Within r2SCAN, CuAmW2O8 (P-1, no. 2) is found to have an atomic volume of 13 Å3/atom.